Calculated properties

Formula	Space group	Case	Theory	Defect formation energy at mid-gap [eV]
Cd2ZnTe2Se	Cmc21	N on Te's site, in the growth that favours it most	r2SCAN+rVV10 with HSE06 band edges	2.56